4H-BaMn2O6Sr
functional: r2SCAN+U
theoretical energy band gap: 2.27 eV

monoclinic BiLa6Si2Te3 [C2/m, #12]
functional: r2SCAN+rVV10
interband contribution to ε_2 at 0.5 eV: 0.34
interband contribution to ε_2 at 0.75 eV: 0.99
interband contribution to ε_2 at 1 eV: 5.5
interband contribution to ε_2 at 1.25 eV: 8.9
interband contribution to ε_2 at 1.5 eV: 9.3
interband contribution to ε_2 at 2 eV: 7.1

rhombohedral CaIn2O6Ti [R3, #146], external pressure of 9 GPa
functional: r2SCAN
softest optical mode frequency at q = 0 (negative if unstable): 137.7 cm⁻¹
ε_∞ (isotropic average): 4.498
orientationally averaged refractive index in the long-wavelength limit: 2.121
birefringence Δn (n_e − n_o): -0.087

Sc2Ga8Al [P4/mmm]
functional: r2SCAN
worst-axis ρ_0λ: 15.4 ×10⁻¹⁶ Ω m²

monoclinic BaCoO8S2 [C2/m, #12]
functional: derived from displacements and Berry phases for the dielectric response (r2SCAN+U)
lowest polar transverse optical phonon frequency ω_TO: 53 cm⁻¹

monoclinic O4PbRa3 [C2/m, #12]
functional: r2SCAN
energy above the convex hull: 0.0 meV/atom
cohesion energy: 4.58 eV atom⁻¹
ρ_calc: 8.69 g/cm^3
E_form (SOC): -2.234 eV atom⁻¹

triclinic CoDySn2 [P-1, #2]
functional: r2SCAN
Fermi-level density of states: 0.29 per eV per atom

monoclinic Al2Cu3GaSe6 [C2, #5], vacancy on the Al sublattice, 2a (0, 0.5, 0)
functional: r2SCAN with HSE06 band edges
remark: further charges may be stable
number of unpaired electrons in the -2 charge state: 1
number of unpaired electrons in the -3 charge state: 0.00

trigonal HfN3NbTi [P312, #149]
functional: HSE06
average volume per atom: 10.8 Å^3/atom

tetragonal CuF4Sr [I4/mcm, #140]
functional: r2SCAN
softest optical mode frequency at q = 0 (negative if unstable): 75.73 cm⁻¹

rhombohedral AlAs2In [R3m, #160], free carriers (electrons)
functional: HSE06 + SOC
max. power factor/τ (Seebeck magnitude ≥ 100 μV/K, T = 300 K): 1.1 ×10¹⁰ W/(m K² s)
max. power factor/τ (Seebeck magnitude ≥ 100 μV/K, T = 600 K): 18 ×10¹⁰ W/(m K² s)

tetragonal In4Mg [P4/mmm, #123]
functional: r2SCAN
bulk modulus: 44 GPa